| formula | symmetry | functional | result |
|---|---|---|---|
| Gd$_{2}$Ni$_{2}$Al | Immm | r2SCAN | total spin moment 0.00 μB per formula unit |
| FeCo$_{3}$ | Pm$\bar{3}$m | optB88-vdW | total magnetic moment 7.28 μB per formula unit |